Computed values

## Rb$_2$TiSe$_3$ (#63)
r²SCAN+rVV10 results
hole effective mass along the c axis: 0.21 m₀
m*$_h$,b: 2.5 m₀
effective mass of holes in the a direction: 30 m₀

## Gd$_4$Ni$_6$Al$_{23}$ (#12)
r2SCAN results
average QTAIM charge of Gd: 1.27 e
average QTAIM charge of Ni: -3.77 e
average QTAIM charge of Al: 0.76 e

## LaY$_2$NpO$_8$ (#10)
r2SCAN results
E$_{hull}$: 64 meV/atom
E$_{coh}$: 6.70 eV atom⁻¹
ρ: 7.14 g/cc
SOC-corrected formation energy: -3.454 eV atom⁻¹

## Er$_2$Pt$_9$Ga$_3$(110) slab (#63)
RPBE results
oxygen adsorption energy calculated with the RPBE functional: 0.43 eV
ΔE_CO* (RPBE): -1.27 eV
E$_{ads}$(O) − E$_{ads}$(CO) (RPBE): 1.70 eV

## BaFeN$_3$ (#63)
r2SCAN results
Néel transition temperature: 1220 K
magnetic transition temperature (MFA): 2270 K
Weiss temperature: -614 K
width of the magnon spectrum: 669 meV
highest magnon speed: 190 km s⁻¹
lowest magnon velocity: 28 km s⁻¹

## CdZnSe$_2$ (#115)
r2SCAN results
ρ: 5.44 g/cc
decomposition energy (negative if stable): 15 meV/atom
E$_{coh}$: 2.69 eV atom⁻¹

## Hg$_2$PdPuO$_6$ (#12)
r2SCAN results
energy separation to the next valence band of the same spin: 0.00 eV

## Cu$_2$ZnGeTe$_3$Se (#38), Cm site ordering, fraction of unlike pairs = 42%
PBEsol results
formation energy: -0.17 eV atom⁻¹

## calcium bismuth tantalate (CaBi$_2$Ta$_2$O$_9$) (#36)
r2SCAN results
E$_{hull}$: 0.0 meV/atom
E$_{coh}$: 6.04 eV atom⁻¹
ρ: 8.55 g/cc
SOC-corrected formation energy: -2.537 eV atom⁻¹

## Th$_5$GeSb$_4$ (#87)
r²SCAN+rVV10 results
absorption cross section per unit volume of a small sphere in water from 400 to 700 nm: 9.7 μm²/μm³
absorption cross section per unit volume of a small sphere in water from 700 to 1350 nm: 13 μm²/μm³

## Ba$_2$TiO$_3$F (#129)
r²SCAN+U results
first-neighbor distance r(Ti–O): 1.99 Å
first-neighbor distance r(Ti–F): 2.53 Å
first-neighbor distance r(Ba–O): 2.65 Å

## LiBeN (#14), cobalt substituting for lithium (Co$_\text{Li}$)
r²SCAN with HSE06 band edges results
number of unpaired electrons (q = +2): 4
number of unpaired electrons (q = +1): 3
number of unpaired electrons (q = 0): 2
number of unpaired electrons (q = -1): 1